Ba12CaAu6 (space group Im-3); r2SCAN; site-resolved magnetic moment (Ca) -0.07 μ_B
tetragonal Ni-Pt-Cu compound NiPt₂Cu (space group I4/mmm); r2SCAN; site-resolved magnetic moment (Ni) 1.10 μ_B; site-resolved magnetic moment (Pt) 0.29 μ_B; site-resolved magnetic moment (Cu) 0.05 μ_B
monoclinic Fe-Co compound Fe₅Co (space group P2/m); r2SCAN; site-resolved magnetic moment (Co) 1.99 μ_B
tetragonal Co-Ni-Rh compound CoNi₂Rh₉ (space group P4/mmm); r2SCAN; site-resolved magnetic moment (Co) 2.28 μ_B; site-resolved magnetic moment (Ni) 1.03 μ_B
Ag2BiMnS4 (space group Pmn21); r2SCAN; site-resolved magnetic moment (Mn) 3.78 μ_B
cubic niobium platinum germanide (Nb₆PtGe) (space group Pm3̄); r2SCAN; site-resolved magnetic moment (Nb) 0.13 μ_B; site-resolved magnetic moment (Pt) 0.14 μ_B
La2CoZnN (space group P4/mmm); r2SCAN; site-resolved magnetic moment (Co) 1.57 μ_B; site-resolved magnetic moment (Zn) 0.05 μ_B; site-resolved magnetic moment (N) 0.16 μ_B
monoclinic barium calcium chromium fluoride (BaCaCrF₇) (space group P2/c); r2SCAN+U; site-resolved magnetic moment (Cr) 2.36 μ_B
orthorhombic niobium cobalt phosphide (NbCoP) (space group Pnma); r2SCAN; site-resolved magnetic moment (Nb) 0.05 μ_B; site-resolved magnetic moment (Co) 0.74 μ_B
monoclinic Ba-Al compound Ba₅Al (space group C2/m); r2SCAN; site-resolved magnetic moment (Al) 0.10 μ_B
TiVCo2 (space group P4/mmm); r2SCAN; site-resolved magnetic moment (Ti) -0.32 μ_B; site-resolved magnetic moment (V) 0.87 μ_B; site-resolved magnetic moment (Co) 1.42 μ_B
MgRhPt6 (space group P4/mmm); r2SCAN; site-resolved magnetic moment (Rh) 0.99 μ_B
tetragonal lithium yttrium uranium fluoride (Li₂YUF₈) (space group I4̄); r2SCAN+U; site-resolved magnetic moment (U) 2.53 μ_B
Na3AcNp2Te6 (space group C2/m); r2SCAN+rVV10; site-resolved magnetic moment (Np) 3.86 μ_B
monoclinic manganese iron fluoride (MnFeF₅) (space group C2/c); r2SCAN+U; site-resolved magnetic moment (Mn) 4.14 μ_B; site-resolved magnetic moment (Fe) -4.04 μ_B
trigonal rubidium gallium uranium chloride (RbGaUCl₆) (space group P3̄1c); r2SCAN+U; site-resolved magnetic moment (U) 1.89 μ_B